Simulation summary

formula	symmetry	system	functional	result
Hf2 Nb1 Te2	I4/mmm, No. 139	-	HSE06+D3(BJ)	lowest ω_opt(Γ) (< 0 if imaginary) 62.49 cm⁻¹
Ag1 In1 Se2	R-3m, No. 166	-	MACE-MPA-0 (machine-learned potential)	lowest ω_opt(Γ) (< 0 if imaginary) 47.44 cm⁻¹
F6 Pb1 Zn1	R-3, No. 148	+3% uniaxial strain along [1-100], other dimensions held	MACE-MPA-0 (machine-learned potential)	lowest ω_opt(Γ) (< 0 if imaginary) 93.53 cm⁻¹
L12 CrNi3	-	+2% uniaxial strain along [001]	DFT (PBEsol)	lowest ω_opt(Γ) (< 0 if imaginary) 209.5 cm⁻¹
ordered Ga0.5Al0.5BP2	Pm, No. 6	-	DFT (r2SCAN)	lowest ω_opt(Γ) (< 0 if imaginary) 96.78 cm⁻¹
Ba1 Ra1 Se2	R-3m, No. 166	-	DFT (r2SCAN)	lowest ω_opt(Γ) (< 0 if imaginary) 62.22 cm⁻¹; mean clamped-ion dielectric constant 4.683; directionally averaged long-wavelength refractive index 2.164; ne − no 0.001
ordered GeS0.1Se0.1Te0.8	C2/m, No. 12	-	PET-OMat-S (machine-learned potential)	lowest ω_opt(Γ) (< 0 if imaginary) -129.5 cm⁻¹
Cu1 La4 Zn1	P4/mmm, No. 123	-	DFT (PBEsol)	lowest ω_opt(Γ) (< 0 if imaginary) 36.91 cm⁻¹
Ga1 Se1	P6_3/mmc, No. 194	on the lattice of GaS	rVV10	lowest ω_opt(Γ) (< 0 if imaginary) 32.62 cm⁻¹
Al5 As3 N2	I-4m2, No. 119	on the lattice of Ga5N2As3	PET-OMat-S (machine-learned potential)	lowest ω_opt(Γ) (< 0 if imaginary) 75.91 cm⁻¹
ordered PbSn0.5Si0.5P2	I-4, No. 82	-	PET-OMat-S (machine-learned potential)	lowest ω_opt(Γ) (< 0 if imaginary) 44.25 cm⁻¹
Cu1 In4 Sb1	C2/m, No. 12	-	DFT (PBEsol)	lowest ω_opt(Γ) (< 0 if imaginary) -29.50 cm⁻¹